When Y3NS2 (P-3m1, trigonal) is calculated with r2SCAN, the EFG V_zz (N) is -0.30 ×10²¹ V/m², the (V_xx − V_yy)/V_zz at the N site is 0.00, the modulus of the nitrogen nuclear quadrupole coupling e²Qq/h is 0.146 MHz, the highest ν_NQR(N) is 0.110 MHz, the EFG V_zz (S) is 1.54 ×10²¹ V/m² and the (V_xx − V_yy)/V_zz at the S site is 0.00.